{"formula": "Zr2RhAs", "sg": "P2_1/m", "xc": "DFT-r2SCAN", "nearest-neighbour bond length d(Rh–As) [Å]": 2.61, "nearest-neighbour bond length d(Zr–Rh) [Å]": 2.71, "nearest-neighbour bond length d(Zr–As) [Å]": 2.75}
{"formula": "Rb2KInBr6", "sg": "P2_1/c", "xc": "r2SCAN+rVV10", "nearest-neighbour bond length d(In–Br) [Å]": 2.68, "nearest-neighbour bond length d(K–Br) [Å]": 3.13, "nearest-neighbour bond length d(Rb–Br) [Å]": 3.40}
{"formula": "Tl2Ag5F12", "sg": "P-1", "xc": "DFT-r2SCAN", "nearest-neighbour bond length d(Ag–F) [Å]": 2.07, "nearest-neighbour bond length d(Tl–F) [Å]": 2.14}
{"formula": "V7Fe6", "sg": "R-3m", "xc": "DFT-r2SCAN", "V–V nearest-neighbor distance [Å]": 2.29, "Fe–Fe nearest-neighbor distance [Å]": 2.30, "nearest-neighbour bond length d(V–Fe) [Å]": 2.40}
{"formula": "CdSnBi2", "sg": "Fm-3m", "xc": "r2SCAN+rVV10", "nearest-neighbour bond length d(Cd–Bi) [Å]": 3.31, "nearest-neighbour bond length d(Sn–Bi) [Å]": 3.31}
{"formula": "Rb3USe4", "sg": "P2/c", "xc": "r2SCAN+rVV10", "nearest-neighbour bond length d(U–Se) [Å]": 2.69, "nearest-neighbour bond length d(Rb–Se) [Å]": 3.28}
{"formula": "Fr4Pb3F10", "sg": "I4/mmm", "xc": "DFT-r2SCAN", "nearest-neighbour bond length d(Pb–F) [Å]": 2.39, "nearest-neighbour bond length d(Fr–F) [Å]": 2.97}
{"formula": "C6H9N3S3", "sg": "P6_3/m", "xc": "r2SCAN+rVV10", "nearest-neighbour bond length d(C–H) [Å]": 1.09, "nearest-neighbour bond length d(C–N) [Å]": 1.33, "nearest-neighbour bond length d(C–S) [Å]": 1.74}